Calculated properties

Formula	Symmetry	System	Theory	Remark	Result
Bi<sub>2</sub>Se<sub>2</sub>S	R-3m, rhombohedral	-	r²SCAN + spin-orbit coupling	The undoped crystal's own electrons and holes change the coefficient by 10 μV/K or more up to 10¹⁸ per cm³ at 300 K, up to 10¹⁹ at 600 K and up to 10²⁰ at 900 K, and the second set's often at heavier doping and lower temperature too. Those values, of which some even have their sign reversed, hang on the gap, and on giving electrons and holes the same relaxation time. r2SCAN usually makes a gap too narrow. HSE06 gives these bands a gap of 0.13 eV	undoped Seebeck coefficient α at room temperature (scattering rate ∝ DOS) -35 μV/K; undoped Seebeck coefficient α at 600 K (scattering rate ∝ DOS) -44 μV/K; undoped Seebeck coefficient α at 900 K (scattering rate ∝ DOS) -47 μV/K
Sc6IrSb2	P-62m	-	DFT (r2SCAN)	-	interband contribution to ε<sub>2</sub> at 0.5 eV 45; interband contribution to ε<sub>2</sub> at 0.75 eV 32; interband contribution to ε<sub>2</sub> at 1 eV 26; interband contribution to ε<sub>2</sub> at 1.25 eV 27; interband contribution to ε<sub>2</sub> at 1.5 eV 22; interband contribution to ε<sub>2</sub> at 2 eV 11
CaZrV2O8	I-4m2	Zr vacancy, in the growth that favours it most	r²SCAN with HSE06 band edges	further charges may be stable	formation energy at the VBM for charge state -4 15.08 eV
(001) GaV<sub>2</sub>O<sub>5</sub> surface	C2/c, monoclinic	half a plane of V termination above O	r²SCAN+U	-	on-site magnetic moment μ of the outermost V atoms 0.59 μ_B
Bi<sub>3</sub>O<sub>2</sub>SeSCl	I4mm, tetragonal	-	DFT (r2SCAN)	-	net magnetization 0.00 μ_B/atom
ZrGa on ZnS(001)	-	-	DFT (r2SCAN)	-	interfacial energy -0.55 J/m²
Cd<sub>2</sub>GeSiP<sub>4</sub>	I-4, tetragonal	at 300 K	DFT (r2SCAN)	-	median mean free path of heat-carrying phonons 480 nm; median group velocity v<sub>g</sub> of the heat carriers 2.7 km/s; median τ of heat-carrying phonons 140 ps
SrCaPd<sub>2</sub>Ga	C2, monoclinic	1 + 1 superlattice	DFT (r2SCAN)	-	average volume per atom 23.0 Å³/atom
Ba<sub>2</sub>FePaS<sub>5</sub>	Cmc2<sub>1</sub>, orthorhombic	-	r²SCAN+rVV10	-	net magnetization 0.00 μ_B/atom
CsCl-type CaPd	Pm-3m	-	DFT (r2SCAN)	-	Ca-projected mean phonon frequency 168 cm⁻¹; Pd-projected mean phonon frequency 73 cm⁻¹
K<sub>2</sub>Mn(SO<sub>4</sub>)F<sub>3</sub>	Pbcn, orthorhombic	-	r²SCAN+U	-	2p orbital population per O atom (occupied states) 4.9; occupied O 2p band center relative to the valence band maximum -3.37 eV; 2p orbital population per F atom (occupied states) 5.7; occupied F 2p band center relative to the valence band maximum -3.63 eV
La<sub>6</sub>As<sub>2</sub>Te<sub>3</sub>Se	C2/m, monoclinic	-	r²SCAN+rVV10	-	occupied As 4p band centre relative to E<sub>F</sub> -2.70 eV; 5s orbital population per Te atom (occupied states) 1.6; occupied Te 5s band centre relative to E<sub>F</sub> -12.01 eV; 5p orbital population per Te atom (occupied states) 4.4; occupied Te 5p band centre relative to E<sub>F</sub> -3.72 eV; 4p orbital population per Se atom (occupied states) 4.4
chalcopyrite CdSiSb<sub>2</sub>	-	-	r²SCAN+rVV10	-	4d orbital population per Cd atom (occupied states) 10; occupied Cd 4d band center relative to the valence band maximum -8.91 eV; 3p orbital population per Si atom (occupied states) 2.6; 5s orbital population per Sb atom (occupied states) 1.7; occupied Sb 5s band center relative to the valence band maximum -9.52 eV; 5p orbital population per Sb atom (occupied states) 3.8
BaSrSn3	Cmcm	-	DFT (r2SCAN)	-	single-crystal elastic constant C11 53.9 GPa; single-crystal elastic constant C12 17.0 GPa; single-crystal elastic constant C13 20.6 GPa; single-crystal elastic constant C22 58.4 GPa; single-crystal elastic constant C23 27.0 GPa; single-crystal elastic constant C33 68.9 GPa
SrEu<sub>2</sub>SbBr<sub>3</sub>	P4/mmm, tetragonal	-	r²SCAN+rVV10	-	CIELAB lightness L* 52; a* -2; CIELAB b* 4; chroma C* 4
2D heterostructure HfSSe/Mo<sub>x</sub>W<sub>1−x</sub>Te<sub>2</sub> (x = 0.25)	-	-	HSE06 with r²SCAN's spin-orbit shift	unreliable, as it has next to no gap	calculated energy gap of the bottom layer 1.22 eV; calculated energy gap of the top layer 1.41 eV
Sr<sub>6</sub>TiRu<sub>2</sub>O<sub>12</sub>	C2/m, monoclinic	-	DFT (r2SCAN)	-	single-crystal elastic constant C46 0.0 GPa
RbAuPo	P6<sub>3</sub>/mmc, hexagonal	-	r²SCANh	-	average volume per atom 36.2 Å³/atom
Li2SnGeSe2S2	Fmm2	-	PET-OMAD-S (machine-learned potential)	-	formation energy -0.73 eV per atom
C<sub>8</sub>H<sub>9</sub>N<sub>3</sub>S	P2<sub>1</sub>, monoclinic	-	r²SCAN+rVV10	-	m<sub>e</sub>* along b 7.3 m_0; m<sub>e</sub>* at 16° from [10−1] 17 m_0; electron eff. mass (31° off the (100) normal) 26 m_0
Pd<sub>8</sub>Pt	I4/mmm, tetragonal	-	DFT (r2SCAN)	-	single-crystal elastic constant C11 285 GPa; single-crystal elastic constant C12 129 GPa; single-crystal elastic constant C13 168 GPa; single-crystal elastic constant C33 241 GPa; single-crystal elastic constant C44 80.8 GPa; single-crystal elastic constant C66 37.3 GPa
Ti<sub>2</sub>VO<sub>5</sub>	Cc, monoclinic	transition: Néel	HSE06 fit to orders, Monte Carlo	-	Néel temperature from HSE06 energy mapping 68 K
(20-21) Pt<sub>3</sub>In<sub>2</sub>Sn surface	P6/mmm, hexagonal	-	DFT (r2SCAN)	-	electron work function 4.46 eV
KAlSi3O8	P-1	-	DFT (r2SCAN)	-	single-crystal elastic constant C44 39.2 GPa; single-crystal elastic constant C55 18.3 GPa; single-crystal elastic constant C66 20.6 GPa; single-crystal elastic constant C14 -0.4 GPa; single-crystal elastic constant C15 8.5 GPa; single-crystal elastic constant C16 -1.1 GPa
TaNbVN<sub>3</sub>	Cm, monoclinic	-	PBEsol+DMFT	-	max. long-lived d moment (PM state) 0.051 μ_B; largest equal-time local magnetic moment of any d shell 1.669 μ_B; effective mass enhancement 1.171
Mg8Pt2Bi3	Cmmm	-	DFT (r2SCAN)	elastically unstable	single-crystal elastic constant C11 88.8 GPa; single-crystal elastic constant C12 30.1 GPa; single-crystal elastic constant C13 36.9 GPa; single-crystal elastic constant C22 94.6 GPa; single-crystal elastic constant C23 47.6 GPa; single-crystal elastic constant C33 97.2 GPa
Mn<sub>7</sub>Ti<sub>2</sub>O<sub>18</sub>	C2/m, monoclinic	-	r²SCAN+U	-	rigidity modulus 81 GPa; E 211 GPa
Mn5Si3-type Y<sub>5</sub>Si<sub>3</sub>	-	N<sub>i</sub>	DFT (r2SCAN)	-	single-atom nitrogen binding energy in the host 3.61 eV; partial atomic volume of a single added N atom -3.3 Å³; N-induced change in net cell magnetic moment (one atom added) 0.00 μ_B
Ca<sub>7</sub>H<sub>12</sub>Cl<sub>2</sub>	P-6, hexagonal	-	r²SCAN shifted to the HSE06 gap	-	zero-frequency electronic refractive index 1.92; optical dielectric constant 3.70; RI at 589 nm 1.98; zero-frequency electronic birefringence Δn(0) 0.021; birefringence Δn at 589 nm 0.027; Abbe's number 24
melt-quenched amorphous aluminum strontium oxide (Al<sub>0.57</sub>Sr<sub>0.43</sub>O<sub>1.285</sub>)	-	-	r²SCAN+rVV10	a learned potential made the glass	Cahill minimum lattice thermal conductivity at room temperature 0.94 W m-1 K-1; high-temperature limit of the Cahill-Pohl minimum thermal conductivity 1.1 W m-1 K-1; longitudinal sound velocity 5.50 km/s; transverse sound velocity v<sub>t</sub> 2.96 km/s
V3Co2Ga2	R-3m	-	DFT (r2SCAN)	-	maximum ρλ over the transport axes 38.1 ×10⁻¹⁶ Ω m²
K<sub>3</sub>BiCl<sub>6</sub>	P2<sub>1</sub>/c, monoclinic	-	r²SCAN + spin-orbit coupling	-	energy separation of the spin-split valence bands 0.00 meV; spin-splitting parameter α of the valence band 0.00 eV Å; energy separation of the spin-split conduction bands 0.00 meV; conduction-band spin-splitting coefficient α 0.00 eV Å